Calculated properties

r2SCAN+rVV10 shifted to the HSE06 gap run on C17H19ClO (P-1) finished: n∞ = 1.74, electronic contribution to the dielectric constant = 3.01, n(589 nm) = 1.77, long-wavelength birefringence = 0.130, birefringence Δn at 589 nm = 0.145, Abbe's number = 28